DFT results

Q: What does r2SCAN+rVV10 with HSE06 band edges give for $\mathrm{In_{Ga}}$ in ordered AgIn$_{0.5}$Ga$_{0.5}$Te$_2$ in I-4 (at the chemical potential limit most favorable to the defect)?
A: The midgap formation energy is 0.04 eV.

Task: estimate the r2SCAN+rVV10 with HSE06 band edges result for $\mathrm{Li_{Cd}}$ in CdCu$_2$GeTe$_2$Se$_2$ in Fmm2 (at the chemical potential limit most favorable to the defect).
Answer: midgap formation energy 0.24 eV

Q: What does r2SCAN with HSE06 band edges give for $\mathrm{W_{C}}$ in 4H-carborundum (2b site (1/3, 2/3, 0.44), under the growth conditions most favorable for the defect) (remark: further charges may be stable)?
A: The midgap formation energy is 9.17 eV.

Task: estimate the r2SCAN with HSE06 band edges result for $\mathrm{v_{Cu}}$ in CdCuAgSiS$_4$ in I-4 (at the chemical potential limit most favorable to the defect).
Answer: midgap formation energy 0.11 eV

Task: estimate the r2SCAN with HSE06 band edges result for $\mathrm{Sn_{Bi}}$ in Al$_4$Bi$_2$O$_9$ in Pbam (at the chemical potential limit most favorable to the defect).
Answer: midgap formation energy 1.55 eV

Q: What does r2SCAN with HSE06 band edges give for $\mathrm{S_{i}}$ in lapieite (NiCuSbS$_3$) (at the chemical potential limit most favorable to the defect) (remark: further charges may be stable)?
A: The midgap formation energy is 2.10 eV.

Task: estimate the r2SCAN+rVV10 with HSE06 band edges result for $\mathrm{Cl_{S}}$ in Ge$_2$P$_2$S$_6$ in Pc (Wyckoff 2a (0.48, 0.45, 0.28), at the chemical potential limit that most favors the defect).
Answer: midgap formation energy 0.89 eV

Q: What does r2SCAN with HSE06 band edges give for $\mathrm{O_{i}}$ in hexagonal GaInO$_3$ (at the chemical potential limit most favorable to the defect)?
A: The midgap formation energy is 3.51 eV.

Task: estimate the r2SCAN with HSE06 band edges result for $\mathrm{Al_{Ti}}$ in TiCa$_4$N$_4$ in P-1 (at the chemical potential limit most favorable to the defect).
Answer: midgap formation energy 0.57 eV

Task: estimate the r2SCAN+rVV10 with HSE06 band edges result for $\mathrm{v_{Cl}}$ in Ta$_3$In$_2$Cl$_9$ in C2/m (4i, frac. coords. 0.27 0 0.3, growth conditions minimizing the defect's E$_{form}$).
Answer: midgap formation energy 1.46 eV

Task: estimate the r2SCAN with HSE06 band edges result for $\mathrm{N_{Ge}}$ in magnesium germanium nitride (MgGeN$_2$) in Cm (2a site (0.5, 0, 0.51), in equilibrium with the host's decomposition products).
Answer: midgap formation energy 6.23 eV

Task: estimate the r2SCAN with HSE06 band edges result for $\mathrm{Ca_{i}}$ in monocalcium silicate-walstromite (at the chemical potential limit most favorable to the defect) (remark: further charges may be stable).
Answer: midgap formation energy 1.96 eV

Q: What does r2SCAN with HSE06 band edges give for $\mathrm{Sr_{Ag}}$ in Ag$_2$ErTbSe$_4$ in Cmm2 (at the chemical potential limit most favorable to the defect)?
A: The midgap formation energy is 2.03 eV.

Task: estimate the r2SCAN with HSE06 band edges result for interstitial Mo in wurtzite AlN in P63mc (in the growth that favours it most) (remark: further charges may be stable).
Answer: midgap formation energy 9.18 eV

Q: What does r2SCAN+rVV10 with HSE06 band edges give for Pb vacancy in β-PbO in Pbcm (in the growth that favours it most)?
A: The midgap formation energy is 1.60 eV.

Q: What does r2SCAN with HSE06 band edges give for $\mathrm{Al_{Mg}}$ in Pt$_3$Mg$_2$O$_8$ in C2/m (μ$_i$ fixed by the host's decomposition phases)?
A: The midgap formation energy is 1.96 eV.

Q: What does r2SCAN with HSE06 band edges give for interstitial O in normal spinel Mg2TiO4 in Fd-3m (in the growth that favours it most)?
A: The midgap formation energy is 3.12 eV.

Q: What does r2SCAN+rVV10 with HSE06 band edges give for $\mathrm{Si_{Al}}$ in ordered In$_{0.75}$Al$_{0.25}$As in P-43m (at the chemical potential limit most favorable to the defect) (remark: further charges may be stable)?
A: The midgap formation energy is 0.15 eV.

Task: estimate the r2SCAN with HSE06 band edges result for $\mathrm{N_{O}}$ in Mo$_2$O$_{11}$P$_2$ in Pnma (Wyckoff 4c, x = 0.41, y = 0.25, z = 0.86, in the chemical potential limit that most favors the defect).
Answer: midgap formation energy 4.41 eV

Task: estimate the r2SCAN+rVV10 with HSE06 band edges result for Sn on Bi's site in Bi2Se2S in R3m (site 3a at 0 0 0.2, in the growth that favours it most) (remark: further charges may be stable).
Answer: midgap formation energy 0.18 eV

Task: estimate the r2SCAN with HSE06 band edges result for $\mathrm{Al_{Be}}$ in ZnBeSi$_2$P$_4$ in I-4 (at the chemical potential limit most favorable to the defect).
Answer: midgap formation energy -0.04 eV

Task: estimate the r2SCAN+rVV10 with HSE06 band edges result for N on S's site in Bi4In2S9 in P-3c1 (site 12g at 0.03 0.35 0.91, in the growth that favours it most).
Answer: midgap formation energy 2.55 eV

Q: What does r2SCAN with HSE06 band edges give for F on O's site in Ba3Lu4O9 in R32 (site 18f at 0.01 0.46 0.44, in the growth that favours it most) (remark: further charges may be stable; The perfect crystal gains by a distortion that a defect or a carrier set off in another calculation, so it is probably unstable at 0 K, and these numbers are for the undistorted form)?
A: The midgap formation energy is -0.69 eV.

Q: What does r2SCAN with HSE06 band edges give for $\mathrm{O_{i}}$ in yttrium molybdate (Y$_2$Mo$_3$O$_{12}$) in Pba2 (at the chemical potential limit most favorable to the defect)?
A: The midgap formation energy is 2.48 eV.